Simulation summary

We ran r²SCAN on Pt₃Cu [R3̄m] and found that its interband ε2 (3 eV) is 11 and its interband ε2 (5 eV) is 4.7.

When Cu₁₁O₂(AsO₄)₆ [P1̄] is calculated with r2SCAN+U (remark: the magnetic order is undecided), the net moment is 0.12 μB per atom.

When a (100) slab of CuGe₂As₃ [Imm2] (5.9 Å film) is calculated with r²SCAN, the density of states within about 0.2 eV of the Fermi level is 0.415 states/eV per atom.

When Zr₂AuN [Cmcm] is calculated with r²SCAN, the plasma frequency is 3.21 eV, the rms Fermi velocity is 5.02 ×10⁵ m/s, the resistivity times mean free path is 25.0 ×10⁻¹⁶ Ω m², the lowest plasma frequency is 2.59 eV, the highest plasma frequency is 3.83 eV and the resistivity times mean free path along best axis is 18.3 ×10⁻¹⁶ Ω m².

We ran r2SCAN+rVV10 on In₇Te₁₀ [R32] and found that its electrons' distance to the next band at their edge is 0.35 eV, its holes' least distance to the next band, among the states near their edge is 0.10 eV, its hole mass in the lightest direction is 2.73 mₑ, its hole mass in the heaviest direction is 2.75 mₑ, its distance from the holes' edge to the other spin's is 0.00 eV and its holes' distance to the next band at their edge is 0.27 eV.

When schafarzikite-type MgSb₂O₄ is calculated with r²SCAN, the density is 5.11 g/cm³, the energy above competing phases is -53 meV/atom and the cohesive energy is 4.51 eV/atom. In the lab, it shows a density of 5.09 g/cm³.

When gamma-P₃N₅ [Imm2] is calculated with r²SCAN, the electronic permittivity by r2SCAN is 4.88.

We ran r2SCAN + SOC on Cs₂NaCrAs₂ [Ibam] and found that its orbital moments (spins along b, Cr) is -0.019 μB and its orbital moments (spins along a, Cr) is -0.020 μB.